Calculated properties

Sc3MgC (space group P63/mmc) by r2SCAN → total magnetic moment per formula unit 1.07 Bohr magnetons
uranium palladium arsenide UPdAs<sub>2</sub> (space group P4/nmm, #129) by HSE06 → total spin moment 0.00 μB/formula unit
potassium sodium phosphide KNaP<sub>6</sub> (space group P1, #1) by r2SCAN → total magnetic moment 0.00 μB/formula unit
lithium silver palladium iodide LiAgPdI<sub>6</sub> (space group C2/c, #15) by r2SCAN+rVV10 → net magnetic moment 0.00 μB/formula unit